First-principles data

monoclinic Ba₃Ag₂Sb₄ (#12) / r²SCAN+rVV10 / elastic modulus c46: 2.9 GPa
rhombohedral ScTaC₂ (#166) / PET-OMat-S (machine-learned potential) / lowest optical phonon frequency at Γ (imaginary shown as negative): 167.8 cm^-1
orthorhombic YSc₂RhIn₃Ge₂ (#38) / r2SCAN / occupation n_4p per Ge atom: 3.2 / barycentre of the filled part of the Ge 4p band referenced to the Fermi energy: -3.28 eV
monoclinic Ca₇Si₃N₂ (#10) / r2SCAN / maximum ρλ over the transport axes: 300 ×10⁻¹⁶ Ω m²
LaY4Mg (P4/mmm) / r2SCAN / color coordinate L*: 78 / redness (a*): 1 / CIELAB yellow-blue coordinate b*: -2 / CIELAB chroma C*: 2
orthorhombic Fe₂Co₃Al (#65) / PBEsol+DMFT at 600 K with a fixed double counting, paramagnetic / paramagnetic DMFT band gap: 0.0 eV / maximum instantaneous local moment along a single axis (DMFT): 2.70 μ_B / largest PM-state long-lived site magnetic moment along one axis calculated with DMFT: 2.45 μ_B
cubic C(100) on top of orthorhombic ZnSiN₂(010) / r²SCAN+rVV10 with HSE06 band edges / hole barrier from C into ZnSiN₂: 2.07 eV / electron barrier from ZnSiN₂ into C: 2.49 eV
TiCo4Pt (F-43m) / r2SCAN / real relative permittivity (n² − k²) at 633 nm: -6.0 / Im(ε) at 633 nm: 23
monoclinic Zr₃Ni₂Pd₂Sb₄ (#6), p-type conduction / r²SCAN with spin–orbit coupling (remark: The undoped crystal's own electrons and holes change the coefficient by 10 μV/K or more up to 10²¹ per cm³ at 300 K, up to 10²¹ at 600 K and up to 10²¹ at 900 K, and the second set's often at heavier doping and lower temperature too. Those values, of which some even have their sign reversed, hang on the overlap, and on giving electrons and holes the same relaxation time. HSE06 gives these bands no gap) / peak thermoelectric power factor per relaxation time at 300 K: 0.0045 ×10¹⁰ W/(m K² s)
hexagonal Y₃CuSiS₇ (#173), N-for-S substitution (N_{S}), on the 6c site with fractional coordinates (0.11, 0.58, 0.74) / r²SCAN with HSE06 band edges / trap level Et − Ev (1+/1−): 0.52 eV / trap depth Ec − Et (1+/1−): 2.23 eV
orthorhombic Cs₂Te (#62) / r²SCAN's bands fitted to HSE06's (with spin-orbit coupling) / Eg used (HSE06+SOC): 2.57 eV
trigonal Na₂PbF₆ (#162) / r2SCAN / F-site Vzz: 13.9 ×10²¹ V/m² / F-site field-gradient asymmetry parameter: 0.13
rhombohedral ZnPdF₆ (#148), vacant Pd site (Vac_{Pd}) / r²SCAN with HSE06 band edges (remark: further charges may be stable) / no. of unpaired electrons for defect charge 0: 4 / no. of unpaired electrons for defect charge -3: 1
monoclinic Rb₃CuO₂ (#14) / r2SCAN / energy above the hull (EAH): 0.0 meV/atom / cohesive energy: 3.11 eV per atom / mass per unit volume: 4.12 g/cm3
triclinic H₈Si₉C₄O₁₅F₆ (#1) / HSE06 / theoretical band gap Eg: 5.20 eV
orthorhombic La₂WO₆ (#19) / r²SCAN+U / mass per unit volume: 6.69 g/cm3 / energy relative to competing phases: 20 meV/atom
LaTi2PdAu (I4mm), on the lattice of LaTi2PdRh / MACE-MPA-0 (machine-learned potential) / lowest optical phonon frequency at Γ (imaginary shown as negative): 74.95 cm^-1
orthorhombic MgSb₂Se₄ (#36) / r²SCAN+rVV10 shifted to the HSE06 gap / long-wavelength limit of the optical refractive index n∞: 3.22 / high-frequency dielectric constant: 10.3 / 589 nm refractive index: 4.03 / birefringence in the long-wavelength limit: 0.331 / optical birefringence at 589 nm: 0.728 / threshold energy for direct absorption of 1 per micrometer: 1.77 eV
BaAl2O4 (P6322), holes / r²SCAN with spin–orbit coupling / peak thermoelectric power factor per relaxation time at 300 K: 22 ×10¹⁰ W/(m K² s)
trigonal W₄Mo₂C₃Si₃ (#156) / HSE06 / theoretical band gap Eg: 0.00 eV
Gd2Ta2O7Cl2 (C2/m) / r2SCAN / net spin moment: 0.00 μB per atom
triclinic Bi₂S₆O₂₁ (#2), Sn-for-Bi substitution (Sn_{Bi}), Wyck. 2i, x/a = 0.33, y/b = 0.41, z/c = 0.72 / HSE06 / trap level Et − Ev (1+/1−): 2.42 eV / trap depth Ec − Et (1+/1−): 3.59 eV
monoclinic BaScCuTe₃ (#11), (001) slab, film thickness 9.2 Å / SevenNet-l3i5+D3(BJ) (machine-learned potential) / surface energy: 0.47 J/m2
orthorhombic SrTiSi₂O₇ (#63) / r2SCAN / B0: 105 GPa
monoclinic La₅Y₇ (#12) / r2SCAN / Fermi-level DOS projected onto La 5d orbitals (per eV per La atom): 0.88 / Fermi-level DOS projected onto La 4f orbitals (per eV per La atom): 0.12 / Fermi-level DOS projected onto Y 4d orbitals (per eV per Y atom): 0.96
hexagonal PbS (#186) / r²SCAN+rVV10 / mean onsite force constant of the lead atoms: 60 N/m / mean onsite force constant of the sulfur atoms: 57 N/m
C12H8O4N2 (P-1) / r²SCAN+rVV10 / closest H–O contact distance: 1.02 Å / closest C–H contact distance: 1.08 Å / closest C–O contact distance: 1.24 Å / closest C–N contact distance: 1.33 Å / C–C nearest-neighbor distance: 1.38 Å
In3AsS3 (Cm), at 300 K / r²SCAN+rVV10 / force from third-order IFCs as % of that from second-order IFCs at classical thermal displacements: 19 / four-phonon percentage of the total scattering rate of heat-carrying phonons: 35 / percent of lattice heat conduction due to interband phonon tunneling: 3
Na2SrThTe4 (P2/m) / r²SCAN+rVV10 / Th quadrupolar coupling magnitude: 1009 MHz / highest pure quadrupole resonance frequency of thorium: 291 MHz
Ca3In2O6 (Pmc21) / r2SCAN / maximum Pockels coefficient r_max: 2.55 pm/V / (n³r)_max: 19.2 pm/V / maximum n³r/ε with ε along the applied field: 1.01 pm/V
orthorhombic CrGe₂ (#62) / PET-OMat-S (machine-learned potential) (remark: without LO-TO splitting) / maximum zone-center phonon frequency (no LO-TO splitting): 325 cm^-1
PrPd2Ge (Pnma) / r2SCAN / closest Pd–Ge contact distance: 2.55 Å / closest Pr–Pd contact distance: 3.06 Å